We ran DFT (r2SCAN) on Bi4Au5 in I4/mmm, #139 and found that its unit cell volume is 424.6 Å³, its number of atoms in the cell is 18 and its volume per atom is 23.59 Å³.
We ran DFT (PBEsol) on beta-Ni4Mo and found that its unit cell volume is 112.2 Å³ and its number of atoms in the cell is 10.
We ran DFT (r2SCAN) on Mg4Cd4Se3Te5 in Pm, #6 and found that its volume of the unit cell is 507.3 Å³ and its number of formula units Z is 1.
We ran DFT (r2SCAN) on ZrRuFeSn in F-43m and found that its unit cell volume is 254.0 Å³, its number of atoms in the cell is 16 and its volume per atom is 15.88 Å³.
We ran DFT (r2SCAN) on pyrite-type platinum dibismuthide in Pa-3, #205 and found that its unit cell volume (12 atoms) is 310.2 Å³.
We ran DFT (r2SCAN) on Rh3Mg2Sc in P4/mmm, #123 and found that its conventional cell volume (6 atoms) is 91.98 Å³.
When Pt2Mo-type VNi2 in Immm is calculated with DFT (PBE), the conventional cell volume (6 atoms) is 68.88 Å³.
We ran r2SCAN+rVV10 on wurtzite indium antimonide and found that its unit cell volume (Z = 2) is 139.1 Å³ and its volume per atom is 34.77 Å³.
We ran CHGNet 0.3.0 (machine-learned potential) on cobalt orthovanadate in P-1, #2 and found that its unit-cell volume is 167.9 Å³ and its number of formula units Z is 1.
When Rh2LaP2 in P4/nmm, #129 is calculated with DFT (r2SCAN), the volume of the conventional unit cell is 169.6 Å³ and the number of formula units Z is 2.
We ran TM on Mo4Nb5 in P-3m1, #164 and found that its unit cell volume is 150.1 Å³ and its number of atoms in the cell is 9.
When Ta2Ag2Se5 in P21/m, #11 is calculated with r2SCAN+rVV10, the volume of the unit cell (Z = 8) is 1606 Å³.
We ran PET-OMat-S (machine-learned potential) on MoW2VSi8 in P4/mmm, #123 and found that its cell volume V is 161.4 Å³ and its number of formula units Z is 1.
When NiNbTi2 in Cmmm, #65 is calculated with DFT (r2SCAN), the cell volume is 122.8 Å³, the number of formula units Z is 2 and the volume per atom is 15.35 Å³.
When sodium in Im-3m, #229 is calculated with r2SCAN+D3(BJ), the unit-cell volume (2 atoms) is 74.17 Å³.
When 9R copper is calculated with GFN1-xTB (tight binding), the unit cell volume (hexagonal axes, 9 atoms) is 125.8 Å³.